Simulation summary

Task: estimate the r²SCAN result for Ni4ZrHf in F-43m.
Answer: shear modulus G 87.3 GPa, Young modulus 227 GPa, Poisson ratio 0.30, ρ 10.2 g cm⁻³, B 188 GPa and universal anisotropic index 0.02

Task: estimate the r2SCAN+rVV10 result for BiBeHf in Cmcm.
Answer: shear modulus G 31 GPa and Young modulus 77 GPa

Task: estimate the r²SCAN result for NiNb4S8 in P63/mmc.
Answer: shear modulus G 57.9 GPa, Young modulus 140 GPa, Poisson ratio 0.21, ρ 4.91 g cm⁻³, B 74.8 GPa and universal anisotropic index 0.58

Task: estimate the r2SCAN+rVV10 result for ZnTl2GeTe4 in I-42m.
Answer: shear modulus G 16 GPa and Young modulus 40 GPa

Task: estimate the r2SCAN+rVV10 result for TlNaO2 in R-3m.
Answer: shear modulus G 46 GPa and Young modulus 119 GPa

Q: What does r2SCAN+rVV10 give for NiIrSe4 in P2/m?
A: The shear modulus G is 31.0 GPa, the Young modulus is 81.0 GPa, the Poisson ratio is 0.30, the ρ is 8.26 g cm⁻³, the B is 60.4 GPa and the universal anisotropic index is 2.4.

Task: estimate the r²SCAN result for NaZnSiO4H in P212121.
Answer: shear modulus G 33.4 GPa, Young modulus 87.0 GPa, Poisson ratio 0.30, ρ 3.27 g cm⁻³, B 72.8 GPa and universal anisotropic index 0.11

Q: What does r2SCAN+rVV10 give for BiTeSe in C2/m?
A: The shear modulus G is 14.3 GPa, the Young modulus is 37.1 GPa, the Poisson ratio is 0.30, the ρ is 7.41 g cm⁻³, the B is 30.2 GPa and the universal anisotropic index is 3.1.